First-principles data

| Formula | Method | Root-mean-square displacement of Ti along one axis at 298 K [Å] | Root-mean-square displacement of Au along one axis at 298 K [Å] |
|---|---|---|---|
| B11 TiAu | r²SCAN | 0.070 | 0.077 |